Computed values

r2SCAN+U predicts that Co6O5F7 (P1) has a magnetic moment of 0.06 μB per atom.
r2SCAN+rVV10 gives HgB3H2 (Fmmm, no. 69) a magnetic moment of 0.00 μB per atom.
DFT (r2SCAN) gives ZrI2 (P63/mmc) a magnetic moment of 0.00 μB per atom.
DFT (r2SCAN) gives ZrCo2Si (Cmcm, no. 63) a magnetic moment of 0.00 μB per atom.
DFT (r2SCAN) gives TaNbFe4 (F-43m) a magnetic moment of 1.45 μB per atom.
r2SCANh predicts that Ti2AgLaO6 (Cmmm, no. 65) has a magnetic moment of 0.00 μB per atom.
DFT-PBEsol gives Ni4PtMn2Fe (Pmmm, no. 47) (remark: not the ground state; doubtful: it relaxed to a cell whose proportions differ from the given one's by over 8%) a magnetic moment of 1.29 μB per atom.
DFT (r2SCAN) predicts that In3Ti2Zr2 (Cmmm, no. 65) has a magnetic moment of 0.00 μB per atom.
DFT (r2SCAN) gives Ti5Ni2Zn4 (Pbam) a magnetic moment of 0.16 μB per atom.
r2SCAN+D3(BJ) predicts that Nb3TiSSe7 (Pm, no. 6) (remark: doubtful: a missing or small moment may come from starting with too little spin, or none) has a magnetic moment of 0.09 μB per atom.
r2SCAN+U gives Co2V2O11Se2 (P2_1/m, no. 11) a magnetic moment of 0.00 μB per atom.
DFT (r2SCAN) gives Ni3Si2 (Cmcm, no. 63) a magnetic moment of 0.00 μB per atom.